Computed values

* NaAgAl2S2Te2 [C2, No. 5]: r²SCAN cell volume (Z = 2) 420.3 Å³
* CoAgSn2 [P-3m1]: HSE cell volume V 78.30 Å³, number of formula units Z 1
* ZnAuAg3 [Cm, No. 8]: MACE-MPA-0 (machine-learned potential) volume of the unit cell (Z = 2) 173.3 Å³
* iron(II) pyrophosphate (Fe2P2O7) [P2_1/c, No. 14]: GGA-PBEsol unit cell volume (Z = 2) 239.2 Å³